First-principles data

half-Heusler CePtBi was studied in r2SCAN, where its unit cell volume (12 atoms) equals 323.8 Å³ and its volume per atom equals 26.98 Å³.
Within PBEsol, orthorhombic MoRh (Cmmm, orthorhombic) is found to have a unit cell volume (8 atoms) of 115.4 Å³.
Within PBEsol, Ta5Nb3O12 (P1) is found to have a cell volume (20 atoms) of 269.4 Å³.
orthorhombic LaZnGaAl2 (Imm2, orthorhombic) was studied in r2SCAN, where its volume of the conventional unit cell (Z = 2) equals 202.1 Å³ and its volume per atom equals 20.21 Å³.
Within MS2, cubic IrSb3 (Im-3, cubic) is found to have a unit-cell volume of 801.0 Å³, a number of formula units Z of 8 and a volume per atom of 25.03 Å³.
Within PET-OMat-S (machine-learned potential), Ti2VIr2CoAl2 (I222) is found to have a unit-cell volume (Z = 4) of 450.2 Å³.
Within TPSS, MoSi (P213) is found to have a unit cell volume (8 atoms) of 114.4 Å³.
CuAu-ordered Ga2AsP was studied in MS2, where its unit cell volume equals 87.22 Å³, its number of formula units Z equals 1 and its volume per atom equals 21.81 Å³.
cubic TiIrRhCu (F-43m, cubic) was studied in HSE12s, where its unit-cell volume equals 216.6 Å³, its number of atoms in the cell equals 16 and its volume per atom equals 13.54 Å³.
Within HSE06, tetragonal CaZr2Ni2 (I4/mmm, tetragonal) is found to have a cell volume V of 202.4 Å³ and a number of atoms in the cell of 10.
monoclinic Li3BaHoO4 (Pc, monoclinic) was studied in r2SCAN, where its volume of the unit cell equals 245.0 Å³ and its number of atoms in the cell equals 18.
Within r²SCAN+rVV10, monoclinic In2Te3 (P21/c, monoclinic) is found to have a volume of the unit cell of 752.4 Å³ and a number of atoms in the cell of 20.
tetragonal TiAu4 (I4/m, tetragonal) was studied in PBEsol, where its unit-cell volume (10 atoms) equals 167.2 Å³.
Gd7Pd3 (P63mc) was studied in PBE, where its cell volume V equals 556.6 Å³ and its number of formula units Z equals 2.
tetragonal CuHg2InTe4 (I-42m, tetragonal) was studied in PBEsol, where its unit cell volume (16 atoms) equals 512.0 Å³.
cubic W6GeSi (Pm-3, cubic) was studied in r²SCAN+SOC, where its volume of the unit cell equals 120.4 Å³, its number of atoms in the cell equals 8 and its volume per atom equals 15.05 Å³.